Simulation summary

Calculations on a (211)-oriented surface of cubic Mg4Ga6Se13 (magnesium gallium selenide) (I-43m, cubic) with r2SCAN+rVV10 yield a surface energy γ of 0.45 J/m2.
Calculations on a (100)-oriented surface of orthorhombic Co2Cu5 intermetallic (Immm, orthorhombic) (t_film = 6.1 Å) with r2SCAN+rVV10 (remark: doubtful: it includes the strain energy of another functional's geometry) yield a surface energy γ of 2.20 J/m2.